crystal; space group; system; theory; remark; result
AgC₂O₂; P2₁/c, no. 14; holes; r²SCAN + spin-orbit coupling; -; "peak relaxation-time-normalized power factor at 300 K 12 ×10¹⁰ W/(m K² s); peak relaxation-time-normalized power factor at 600 K 18 ×10¹⁰ W/(m K² s); peak relaxation-time-normalized power factor at 900 K 21 ×10¹⁰ W/(m K² s)"
BaSr2ZnO4; Cmcm; (100) surface, ending in BaSr2ZnO4 over BaSr2ZnO4, from the bulk band edges; r2SCAN; -; surface ionization potential (IP) 3.99 eV
BaHgSiS4; Ama2; -; r²SCAN+rVV10; -; "first-neighbor distance r(Si–S) 2.10 angstrom; first-neighbor distance r(Hg–S) 2.43 angstrom; first-neighbor distance r(Ba–S) 3.20 angstrom"
Ge3SiO8; P3221; -; r2SCAN; -; "r2SCAN-BTE κ_l ∥ a at 300 K 3.62 W/m-K; lattice thermal cond. κ_latt ∥ b (T = 300 K, r2SCAN, Boltzmann eq.) 3.62 W/m-K; c-axis phonon thermal conductivity κ_ph at T = 300 K (Boltzmann transport equation, r²SCAN meta-GGA) 8.70 W/m-K; MFP below which phonons contribute 50% of κ_lat at 300 K (r²SCAN, BTE) 48.9 nm; direction-averaged phonon thermal conductivity of the isotopically pure crystal at 300 K from the Boltzmann transport equation with r2SCAN 5.41 W/m-K; τ_4ph⁻¹/τ_tot⁻¹ for heat-carrying modes (r2SCAN-BTE, T = 300 K) 24.0 %"
hafnium silicon oxynitride glass (Si/(Hf+Si) = 0.5, N/(N+O) = 0.5); -; -; r²SCAN+rVV10; a learned potential made the glass; mass density 6.68 g/cm^3
La₃Ni₂Sn₃; Cmcm, no. 63; Mössbauer hyperfine parameters of 119Sn; r2SCAN; -; average isomer shift relative to CaSnO₃ or SnO₂ 1.85 mm/s
Cs3Li3Bi2; R-3m; -; SCAN+rVV10; -; formation energy from the elements -0.52 eV atom⁻¹
Ca₃Cu₂O₄I₂; I4/mmm, no. 139; -; HSE06; -; calculated bandgap energy 2.18 eV
α-GaN; -; (Li_Ga + Fᵢ) complex; HSE06; "Li_Ga–F_i(0) can rearrange into a lower defect; Li_Ga–F_i can rearrange into a lower defect; F_i can rearrange into a lower defect"; pair binding energy for neutral pair from neutral constituents (positive = bound) 2.57 eV
CaHfSiO₅; C2/c, no. 15; -; r2SCAN; -; m_h* (∥ c) 0.53 m_0
Al₃O₄(OH); Cc, no. 9; -; r2SCAN; -; "ρ 3.75 g/cm^3; decomposition energy (negative if stable) 38 meV per atom; cohesion energy 5.94 eV atom⁻¹"
Ba₃AsN; Pm3̄m, no. 221; -; HSE06; -; calculated E_g^dir 0.68 eV
AgGeTeO₆; C2/c, no. 15; at 600 K; r2SCAN; -; "phonon thermal conductivity along the a axis 5.7 W/m-K; b-direction phonon thermal conductivity k_ph 6.0 W/m-K; lattice thermal conductivity along [001] 2.2 W/m-K"
YbPdGa; Pnma, no. 62; -; r2SCAN; -; density of states at the Fermi level 0.94 per eV per atom
Zr5Te4; I4/m; dilute Fe solute; r2SCAN; "it replaces Zr; with a chemical potential of -0.33 eV for the replaced atom"; solution energy relative to the elemental solute 1.03 eV
antifluorite Na₂Se; -; Cuᵢ, in the growth that favours it most; r²SCAN+rVV10 with HSE06 band edges; further charges may be stable; formation energy with the Fermi level at midgap 1.76 eV
NiTi₃Sn₂(PO₄)₆; R3, no. 146; -; r²SCAN+U; -; "onset of opposite-spin states below the top of the valence band 0.04 eV; fully spin-polarised energy range at the bottom of the conduction band 0.00 eV"
BiMnO(AsO₄); P1̄, no. 2; -; r²SCAN+U; -; "m_e* (DOS) 1.9 m_0; conduction band effective density of states N_c at 300 K 6.6e+19 per cm³; energy separation to the next conduction band of the same spin 0.06 eV; hole effective mass m_p* 36 m_0; valence band DOS mass 16 m_0; valence-band effective DOS at 300 K 1.6e+21 per cm³"
LaAg₃S₃; R3̄, no. 148; -; r²SCAN + spin-orbit coupling; -; undoped electrical conductivity over relaxation time at 900 K 0.00035 ×10¹⁸ per Ω m s
PbSe₂; Pa3̄, no. 205; -; r²SCAN+rVV10; -; "modulus of rigidity 7.7 GPa; Young's modulus of elasticity 21.7 GPa; Poisson coefficient 0.42; ρ 6.56 g/cm^3; bulk modulus (K) 43.2 GPa; universal anisotropy index A^U 1.2"
YPd2Al3; P6/mmm; -; r2SCAN; -; lowest optical-branch frequency at the BZ center (negative for an imaginary mode) 129.1 cm⁻¹
SrGaAsO; P63mc; electrons; HSE06 + spin-orbit coupling; -; "peak relaxation-time-normalized power factor at 300 K 13 ×10¹⁰ W/(m K² s); peak relaxation-time-normalized power factor at 600 K 46 ×10¹⁰ W/(m K² s); peak relaxation-time-normalized power factor at 900 K 89 ×10¹⁰ W/(m K² s)"
WV₄C₅; P6̄m2, no. 187; -; MACE-MPA-0 (machine-learned potential); -; lowest optical-branch frequency at the BZ center (negative for an imaginary mode) 82.18 cm⁻¹
TaMo₂; Fd3̄m, no. 227; -; PBEsol; -; lowest optical-branch frequency at the BZ center (negative for an imaginary mode) 109.0 cm⁻¹
Sr₄Th₃ZrN₈; R3̄m, no. 166; -; r2SCAN; -; "electron eff. mass (ab plane) 0.45 m_0; effective electron mass in the c direction 0.46 m_0"
Cu2CdGeSe2S2; C2; Sb on Ge's site; r²SCAN with HSE06 band edges; -; "unpaired-electron count n_unp at a net charge of +1 0.00; unpaired-electron count n_unp at a net charge of 0 1; unpaired-electron count n_unp at a net charge of -1 0.00"
Lu(SeO₃)Cl; Pnma, no. 62; at 600 K; r2SCAN; -; "phonon thermal conductivity along the a axis 0.68 W/m-K; b-direction phonon thermal conductivity k_ph 1.9 W/m-K; lattice thermal conductivity along [001] 1.2 W/m-K"
K6Na3GaP4; P63/mmc; -; r²SCAN+rVV10; -; "electric field gradient V_zz at K 1.88 ×10²¹ V/m²; (V_xx − V_yy)/V_zz at the K site 0.02; K quadrupolar coupling magnitude 2.73 MHz; max. NQR freq. (K) 1.37 MHz; electric field gradient V_zz at Na -0.76 ×10²¹ V/m²; (V_xx − V_yy)/V_zz at the Na site 0.36"
Pb2H2O2ClBr; P3m1; -; LDA; -; calculated bandgap energy 2.84 eV
Mn₂FeAuN; P4/mmm, no. 123; -; r²SCAN + spin-orbit coupling; -; "μ_orb of Au (spins ∥ a) 0.067 Bohr magnetons; μ_orb of N (spins ∥ a) -0.002 Bohr magnetons"
CsLi6TaO6; R-3m; -; r2SCAN; -; "ΔE_hull 8 meV per atom; cohesion energy 4.86 eV atom⁻¹; ρ 5.10 g/cm^3; ΔH_f (incl. SOC) -2.345 eV atom⁻¹"
Rh2O3(II)-type Ga₂O₃; -; C_O, site 8d at 0.15 0.39 0.4; HSE06; further charges may be stable; "transition level (4+/0) above E_v 2.97 eV; transition level (4+/0) below E_c 1.33 eV; acceptor level (0/-) above E_v 3.11 eV; acceptor level (0/-) below E_c 1.19 eV; double acceptor level (-/2-) above E_v 3.66 eV; double acceptor level (-/2-) below E_c 0.64 eV"